1. TiV₂B [Cmcm]: r²SCAN shear modulus 69.7 GPa, Young's modulus 187 GPa, Poisson ratio 0.34, density 5.47 g/cm³, hydrostatic bulk modulus 194 GPa, universal anisotropy index 3.7
2. HfPtSn [F-43m]: HSE calculated band gap 1.2 eV